| Compound | Symmetry | Method | DOS at the Fermi level [per eV per atom] |
|---|---|---|---|
| AgGa2S4 | P-42m | r2SCAN | 0.58 |
| ZrTiNb4 | P2/m | r2SCAN | 1.30 |
| Mn2WGa | Fm-3m | r2SCAN | 0.40 |
| SrCuOSe | P63mc | r2SCAN | 0.66 |
| CeBiPuO2 | I4mm | r2SCAN | 0.89 |
| CaCo2SiB | I4mm | r2SCAN | 0.42 |
| ordered Ba0.625Sr0.375 | Pmm2 | r2SCAN | 0.42 |
| Na2AgMnBr6 | P1 | r2SCAN+U+rVV10 | 0.17 |
| Ba5Sr24 | R3m | r2SCAN | 0.91 |
| Sr2Cu5Ge3 | Ibam | r2SCAN | 0.36 |
| CoSnAs | Pmn21 | r2SCAN | 0.58 |
| Sc3Ag4Si4 | Immm | r2SCAN | 0.24 |
| PaMnFeP2 | I-4m2 | r2SCAN | 0.40 |
| Ru5Ir | P-62m | r2SCAN | 0.72 |
| CuNiMnSe4 | Imma | r2SCAN | 0.41 |
| Cs2KNiBr6 | P-3m1 | r2SCAN+U+rVV10 | 0.22 |